DFT results

HfW₂Fe₉ [#166] / DFT (r2SCAN) / N(EF) including spin-orbit coupling 0.62 per eV per atom / cohesive energy Ec including the spin-orbit interaction 5.15 eV atom⁻¹
BaAu₂Si [#6] / DFT (r2SCAN) / N(EF) including spin-orbit coupling 0.22 per eV per atom
SrMg₂Au₂Sn₂ [#166] / DFT (r2SCAN) / N(EF) including spin-orbit coupling 0.23 per eV per atom
Ta5NbC6 [C2/m] / DFT (r2SCAN) / N(EF) including spin-orbit coupling 0.28 per eV per atom / cohesive energy Ec including the spin-orbit interaction 8.14 eV atom⁻¹
Sr₃Au₂Zn₂P₄ [#164] / DFT (r2SCAN) / N(EF) including spin-orbit coupling 0.05 per eV per atom
SrLaTe₂ [#166] / r2SCAN+rVV10 / N(EF) including spin-orbit coupling 0.50 per eV per atom
MgRh₄Sn₂ [#166] / DFT (r2SCAN) / N(EF) including spin-orbit coupling 0.37 per eV per atom
ordered Ag₂Te₀.₅S₂.₅ [#87] / DFT (r2SCAN) / N(EF) including spin-orbit coupling 0.41 per eV per atom
Ti₄Nb₃Sn [#123] / DFT (r2SCAN) / N(EF) including spin-orbit coupling 0.78 per eV per atom
In₄Bi₃ [#148] / r2SCAN+rVV10 / N(EF) including spin-orbit coupling 0.48 per eV per atom
CsPtUO6 [Imma] / DFT (r2SCAN) / N(EF) including spin-orbit coupling 0.29 per eV per atom
ZrTaGa [#129] / DFT (r2SCAN) / N(EF) including spin-orbit coupling 0.79 per eV per atom